Computed values

We ran r²SCAN+rVV10 on NaSr6Ni8Ir2Zn3Si2 in P2_1/m and found that its density is 5.76 g/cm^3, its energy above the convex hull of competing phases is 44 meV/atom, its E_coh is 3.99 eV per atom and its D(E_F) is 0.52 per eV per atom.

When BaAg2AlTe4 in I-42m is calculated with r²SCAN+rVV10, the density is 5.92 g/cm^3.